r²SCAN gives TiMoIr6 (P4/mmm) an unscreened plasma energy of the conduction electrons of 5.36 eV, a minimum principal-axis bare plasma energy ħω_p,min of 5.28 eV, an opaque-surface solar absorptance α_sol of 34 %, a daylight transmission at 10 nm thickness of 8 %, a width of the energy range where the principal components of Re ε differ in sign of 0.00 eV and an average interband dielectric loss factor ε″ over the 800–2500 nm band of 45. r²SCAN predicts that ScHfIrAu (#99) has an unscreened plasma energy of the conduction electrons of 4.77 eV, a minimum principal-axis bare plasma energy ħω_p,min of 3.96 eV, a lowest bulk plasmon energy of 12.80 eV, a LSPR quality factor −ε′/ε″ (λ = 633 nm) of 0.52, an opaque-surface solar absorptance α_sol of 41 % and a daylight transmission at 10 nm thickness of 45 %. r²SCAN gives Pd2Pt3Cu3 (#12) an unscreened plasma energy of the conduction electrons of 4.22 eV, a minimum principal-axis bare plasma energy ħω_p,min of 3.73 eV, a LSPR quality factor −ε′/ε″ (λ = 633 nm) of 0.59, an opaque-surface solar absorptance α_sol of 30 %, a daylight transmission at 10 nm thickness of 21 % and a width of the energy range where the principal components of Re ε differ in sign of 0.00 eV. r²SCAN gives V4GaAl4 (#139) an unscreened plasma energy of the conduction electrons of 2.91 eV, a minimum principal-axis bare plasma energy ħω_p,min of 2.52 eV, a lowest bulk plasmon energy of 17.36 eV, an opaque-surface solar absorptance α_sol of 47 %, a daylight transmission at 10 nm thickness of 16 % and a width of the energy range where the principal components of Re ε differ in sign of 0.00 eV. r²SCAN predicts that Ag7Au5 (#25) has an unscreened plasma energy of the conduction electrons of 7.99 eV, a minimum principal-axis bare plasma energy ħω_p,min of 7.48 eV, a LSPR quality factor −ε′/ε″ (λ = 633 nm) of 8.5, an opaque-surface solar absorptance α_sol of 14 %, a daylight transmission at 10 nm thickness of 64 % and a width of the energy range where the principal components of Re ε differ in sign of 0.00 eV. r2SCAN+rVV10 gives BaCuSnP (P4/nmm) an unscreened plasma energy of the conduction electrons of 5.17 eV, a minimum principal-axis bare plasma energy ħω_p,min of 1.14 eV, a lowest bulk plasmon energy of 12.28 eV, a LSPR quality factor −ε′/ε″ (λ = 633 nm) of 0.30 and an opaque-surface solar absorptance α_sol of 46 %. r²SCAN predicts that Pd6B (C2/c) has an unscreened plasma energy of the conduction electrons of 5.28 eV, a minimum principal-axis bare plasma energy ħω_p,min of 5.08 eV, a lowest bulk plasmon energy of 23.65 eV, a LSPR quality factor −ε′/ε″ (λ = 633 nm) of 0.44, an opaque-surface solar absorptance α_sol of 34 % and a daylight transmission at 10 nm thickness of 26 %. r²SCAN predicts that Ba2InGa4Ge3 (#115) has an unscreened plasma energy of the conduction electrons of 4.55 eV, a minimum principal-axis bare plasma energy ħω_p,min of 0.95 eV, a lowest bulk plasmon energy of 12.01 eV, an opaque-surface solar absorptance α_sol of 38 %, a daylight transmission at 10 nm thickness of 17 % and a width of the energy range where the principal components of Re ε differ in sign of 0.00 eV. r²SCAN gives Mg8GaAl2 (Immm) an unscreened plasma energy of the conduction electrons of 5.49 eV, a minimum principal-axis bare plasma energy ħω_p,min of 5.38 eV, a lowest bulk plasmon energy of 12.12 eV, a LSPR quality factor −ε′/ε″ (λ = 633 nm) of 0.92, an opaque-surface solar absorptance α_sol of 23 % and a daylight transmission at 10 nm thickness of 11 %. r²SCAN gives TiRhPt4 (C2/m) an unscreened plasma energy of the conduction electrons of 4.74 eV, a minimum principal-axis bare plasma energy ħω_p,min of 4.37 eV, a LSPR quality factor −ε′/ε″ (λ = 633 nm) of 0.17, an opaque-surface solar absorptance α_sol of 30 %, a daylight transmission at 10 nm thickness of 12 % and a width of the energy range where the principal components of Re ε differ in sign of 0.00 eV. r²SCAN gives La4GaGe2 (I-42d) an unscreened plasma energy of the conduction electrons of 1.67 eV, a lowest bulk plasmon energy of 12.97 eV, an opaque-surface solar absorptance α_sol of 49 %, a daylight transmission at 10 nm thickness of 29 %, a width of the energy range where the principal components of Re ε differ in sign of 0.00 eV and an average interband dielectric loss factor ε″ over the 800–2500 nm band of 30. r²SCAN gives Ta3Fe2 (P4/mmm) an unscreened plasma energy of the conduction electrons of 4.33 eV, a minimum principal-axis bare plasma energy ħω_p,min of 2.83 eV, a lowest bulk plasmon energy of 21.08 eV, an opaque-surface solar absorptance α_sol of 40 %, a daylight transmission at 10 nm thickness of 20 % and a width of the energy range where the principal components of Re ε differ in sign of 0.00 eV.